Simulation summary

Within SevenNet-l3i5 (machine-learned potential), TiHfCN (space group R3m) is found to have a cell volume V (hexagonal axes, Z = 3) of 132.9 Å³ and a volume per atom of 11.08 Å³.